Simulation summary

Calculations on BiSbSe3 (P-1) with DFT (PBEsol) yield an energy relative to the P21/m order of -1.863 meV/atom.